{"compound": "Be2MgH6", "space_group": "Ibam, orthorhombic", "method": "r2SCAN", "energy of formation [eV per atom]": -0.13}
{"compound": "PdLa2Sb2 (10-10)", "space_group": "P63mc, hexagonal", "system": "La (out of La2Sb) termination above a half-occupied layer of Pd2Sb2, LaSb (out of La2Sb) and La2Sb", "method": "r²SCAN+rVV10", "tensile surface stress averaged over directions [N/m]": -0.1}
{"compound": "GaRhNi8", "space_group": "Cmmm, orthorhombic", "method": "PBEsol", "density [g/cm³]": 9.67, "energy above competing phases [meV/atom]": 38, "states at Fermi level [per eV per atom]": 1.34}
{"compound": "SnMgSb2", "space_group": "I-42d, tetragonal", "method": "r²SCAN+rVV10 and r²SCAN", "strongest Raman line [cm-1]": 129, "strongest Raman line percent of area": 24, "strongest Raman line efficiency [×10⁻⁹ per cm per sr]": 8600, "total Raman efficiency [×10⁻⁹ per cm per sr]": 36000, "mean electronic permittivity": 11.88}
{"compound": "W3Sc2O12", "space_group": "Pbcn, orthorhombic", "method": "r2SCAN", "electrons per atom (filled shells, Sc 3d)": 1.1, "band centre from the valence band top (filled shells, Sc 3d) [eV]": -2.65, "electrons per atom (filled shells, W 5d)": 3.1, "band centre from the valence band top (filled shells, W 5d) [eV]": -3.41, "electrons per atom (filled shells, O 2p)": 4.8, "band centre from the valence band top (filled shells, O 2p) [eV]": -1.87}
{"compound": "HfV2O6", "space_group": "C2/m", "method": "r²SCAN+U", "mean Bader charge (Hf) [e]": 2.79, "mean Bader charge (V) [e]": 2.17, "mean Bader charge (O) [e]": -1.19}
{"compound": "Al17O21N3", "space_group": "P1", "system": "interstitial N, in the growth that favours it most", "method": "r²SCAN with HSE06 band edges", "remark": "further charges may be stable", "formation energy with Fermi level at valence band top (charge 0) [eV]": 5.82, "formation energy with Fermi level at valence band top (charge -1) [eV]": 9.20}
{"compound": "YCuSbO", "space_group": "P4/nmm", "method": "r2SCAN", "energy of formation [eV per atom]": -1.83}
{"compound": "SnTi4MgC2", "space_group": "P-6m2, hexagonal", "method": "r2SCAN", "elastic constant (C11) [GPa]": 268, "elastic constant (C12) [GPa]": 77.9, "elastic constant (C13) [GPa]": 44.4, "elastic constant (C33) [GPa]": 227}
{"compound": "NbPd3/diamond(100) interface", "method": "r2SCAN", "interface energy [J/m²]": 4.21}
{"compound": "Al8Fe4Y (110)", "space_group": "I4/mmm, tetragonal", "system": "a half-occupied layer of Fe termination above 2 Al", "method": "r2SCAN", "tensile surface stress averaged over directions [N/m]": 0.7}
{"compound": "BaMg5Bi4", "space_group": "P-3m1", "system": "Cr on Mg's site, site 2d at 1/3 2/3 0.2", "method": "r²SCAN+rVV10 with HSE06 band edges", "unpaired electrons (charge +1)": 3, "unpaired electrons (charge 0)": 4, "unpaired electrons (charge -1)": 5}
{"compound": "Zn8Pd", "space_group": "I4/mmm, tetragonal", "method": "r2SCAN", "bulk modulus [GPa]": 112}
{"compound": "Ni5SbTe2", "space_group": "I4/mmm, tetragonal", "method": "r²SCAN+rVV10", "barrier to sliding [meV/Å²]": 10.67, "barrier to sliding, at the harder gap if there are two [meV/Å²]": 10.67}
{"compound": "Sc3B4", "space_group": "Immm", "method": "r2SCAN", "nearest neighbours (B–B) [Å]": 1.82, "nearest neighbours (Sc–B) [Å]": 2.50}
{"compound": "Ba2PbB6O12", "space_group": "R-3c", "method": "r2SCAN", "vibrational free energy (50 K) [meV/atom]": 103, "vibrational free energy (100 K) [meV/atom]": 101, "vibrational free energy (200 K) [meV/atom]": 90, "vibrational free energy (298 K) [meV/atom]": 73, "vibrational free energy (600 K) [meV/atom]": -7, "vibrational free energy (1000 K) [meV/atom]": -164}
{"compound": "ZnRu4Nb3", "space_group": "P4/mmm, tetragonal", "method": "r2SCAN", "states at the Fermi level [per eV per atom]": 0.40}
{"compound": "GaNb2Ta", "space_group": "P4/mmm, tetragonal", "method": "r2SCAN", "states at Fermi level with spin-orbit coupling [per eV per atom]": 0.42}
{"compound": "Al5Pt3Si", "space_group": "C2/c, monoclinic", "method": "r2SCAN", "reflectance (450 nm) [%]": 34, "reflectance (550 nm) [%]": 80, "reflectance (633 nm) [%]": 86, "reflectance (650 nm) [%]": 86}
{"compound": "Sr4Ag2Mn3O8Se2", "space_group": "I4/mmm", "method": "r2SCAN", "net moment [μB per atom]": 0.58}
{"compound": "ScBaB12", "space_group": "Fm-3m, cubic", "method": "r2SCAN", "reflectance (450 nm) [%]": 30, "reflectance (550 nm) [%]": 33, "reflectance (633 nm) [%]": 32, "reflectance (650 nm) [%]": 31}
{"compound": "InGd3O6", "space_group": "Cmc21, orthorhombic", "method": "r2SCAN", "electron mass (along c) [m_e]": 0.43, "electron mass (along b) [m_e]": 0.54, "electron mass (along a) [m_e]": 0.56}
{"compound": "Zn4Au3Rh2 (0001)", "space_group": "P-3m1, trigonal", "system": "8.2 Å film", "method": "r2SCAN", "work function [eV]": 4.70}
{"compound": "InY3P", "space_group": "Pnma, orthorhombic", "method": "r²SCAN+rVV10", "magnetisation [T]": 0.074, "spin polarisation at Fermi level [%]": 7}